r²SCAN predicts that Sc(BF$_{4}$)$_{3}$ (P6$_{3}$/m) has a bulk elastic modulus of 32 GPa.

r2SCAN+rVV10 predicts that a film of orthorhombic SrHfO$_{3}$(010) on orthorhombic SrSnO$_{3}$(010) has a work of separation of 3.17 J m-2, a minimum interfacial distance of 2.05 angstrom and an interface dipole potential step ΔV of -1.91 eV.

r2SCAN+rVV10 gives CsKAgSb (P2$_{1}$/m) a m$_{h}$* (13° from a) of 2.2 m_e, a hole effective mass along the b axis of 3.4 m_e and a hole effective mass at 13° from the normal to the ab plane of 4.9 m_e.

r²SCAN gives CaLaPd$_{4}$Al$_{2}$ (P$\bar{6}$m2) a Bader partial charge averaged over Ca sites of 1.40 e, a Bader partial charge averaged over La sites of 1.55 e, a Bader partial charge averaged over Pd sites of -1.46 e and a Bader partial charge averaged over Al sites of 1.44 e.

r²SCAN gives Ga5As3S3 (Pmm2) a static dielectric constant ε$_{0}$ of 11.1.

r²SCAN predicts that SrLa$_{3}$Al$_{2}$ (Pmc2$_{1}$) has an imaginary part of the interband dielectric function at 0.5 eV of 47, an imaginary part of the interband dielectric function at 0.75 eV of 37, an imaginary part of the interband dielectric function at 1 eV of 38, an imaginary part of the interband dielectric function at 1.25 eV of 34, an imaginary part of the interband dielectric function at 1.5 eV of 31 and an imaginary part of the interband dielectric function at 2 eV of 21.

SevenNet-l3i5 (machine-learned potential) predicts that Hf3Ni2Cu (P4/mmm) has a lowest zone-centre optic mode frequency (negative when imaginary) of 46.93 cm-1.

r²SCAN gives ZnO (P63mc) a maximum polar-mode LO frequency ω$_{LO}$ of 563 cm-1. In the lab, ZnO (wurtzite, P63mc) shows a zone-centre LO phonon of 574 cm⁻¹ (A1 (E parallel to c)).

r²SCAN gives Rb2NaInF6 (I4/m) (remark: doubtful; without LO-TO splitting) a highest-frequency Γ mode without LO–TO splitting of 514 cm-1.

r²SCAN gives PtSnO4 (P2/m) a ΔH$_{f}$ of -1.22 eV per atom.

r2SCAN shifted to the HSE06 gap gives Cs$_{3}$NaOs$_{2}$O$_{9}$ (P6$_{3}$/mmc) a long-wavelength refractive index of 2.69, an optical dielectric constant of 7.24, a birefringence in the long-wavelength limit of 1.194, a double refraction for 589 nm light of 2.032, an E$_{onset}$ (direct absorption, α = 1/μm) of 0.91 eV and a computed energy difference ΔE (absorption onset minus band gap) of 0.00 eV.

GGA-PBEsol gives Al3P2As (P3m1) a n$_{∞}$ (orientational average) of 2.955 and a linear birefringence (e-ray index minus o-ray index) of -0.003.

r²SCAN gives a neutral Se vacancy in LaCrSe3 (Pnma) (site 4c at 0.49 0.25 0.11, Se-rich) an unrelaxed defect formation energy of 2.94 eV and a change in total magnetic moment of 2 Bohr magnetons.

r²SCAN gives NaInS2 (R-3m) an ionisation energy of a hydrogen-like donor of 44.7 meV, an orbit radius of a donor electron in the hydrogenic model of 12.2 angstrom and a total (electronic + ionic) dielectric constant ε$_{0}$ for screening of a point charge of 13.3.

r²SCAN predicts that A15 Nb$_{3}$Ge (Pm$\bar{3}$n) has a Nb 4d PDOS at E$_{F}$ (states/eV/Nb atom) of 1.51, a Ge 4s PDOS at E$_{F}$ (states/eV/Ge atom) of 0.042 and a Ge 4p PDOS at E$_{F}$ (states/eV/Ge atom) of 0.35.

r²SCAN gives Ca$_{3}$ZnSn$_{2}$ (Pnma) a density of states at the Fermi level of 0.40 per eV per atom.